Calculated properties

Q: What does r²SCAN give for Co₂La₃Ni₇ (R3̄m)?
A: The average Bader volume per La atom is 19.4 Å3, the average Bader volume per Co atom is 12.7 Å3 and the average Bader volume per Ni atom is 14.0 Å3.

Q: What does r²SCAN give for Au₂Te₂Y₇ (Imm2)?
A: The average Bader volume per Y atom is 20.6 Å3, the average Bader volume per Au atom is 41.8 Å3 and the average Bader volume per Te atom is 41.2 Å3.

Task: estimate the r²SCAN result for InSn₃ (P6̄m2).
Answer: average Bader volume per In atom 25.8 Å3 and average Bader volume per Sn atom 27.2 Å3

Q: What does r²SCAN give for MoW₇ (Im3̄m)?
A: The average Bader volume per W atom is 16.1 Å3 and the average Bader volume per Mo atom is 14.7 Å3.